First-principles data

C (space group Fmmm, no. 69) was studied in rVV10, where its volume of the unit cell (8 atoms) equals 71.72 Å³ and its volume per atom equals 8.965 Å³.
Within DFT (r2SCAN), La3Ag4Sn2Ge2 (space group Immm, no. 71) is found to have a volume of the unit cell of 521.8 Å³, a number of atoms in the cell of 22 and a volume per atom of 23.72 Å³.
Within DFT (r2SCAN), Sr3ScRhO6 (space group R-3c) is found to have a volume of the unit cell (hexagonal axes, Z = 6) of 895.6 Å³.
Within DFT (LDA), WTaS3Se (space group P3m1, no. 156) is found to have a volume of the unit cell (Z = 1) of 108.0 Å³.